Simulation summary

Crystal & Symmetry & Case & Method & Cubic anharmonic force as a percentage of the harmonic force at classical thermal displacements & Four-phonon percentage of the total scattering rate of heat-carrying phonons & Wigner coherence term as a percentage of total κ_L \\
\hline
Cs2ZrO3 (caesium zirconate) & Cmcm, #63 & at 300 K & r²SCAN & 18 & 24 & 13 \\
MnFeGe & P-3m1 & at 300 K & r²SCAN & 18 & 12 & 9 \\
CmHCl2 & R3m & at 600 K & r²SCAN+rVV10 & 25 & 10 & 2 \\
CaCoP2O7 & P-1 & at 300 K & r²SCAN+U & 13 & 15 & 29 \\
Ba2Nb2O7 & Cmc21, #36 & at 300 K & r²SCAN & 15 & 9 & 23 \\
Ba2Cu2GaF12 & P-1, #2 & at 300 K & r²SCAN & 21 & 8 & 22 \\
ZrAl3-type Pd3In & I4/mmm & at 600 K & r²SCAN & 27 & 20 & 20 \\
Ru2O5 & C2/m, #12 & at 300 K & r²SCAN & 15 & 5 & 1 \\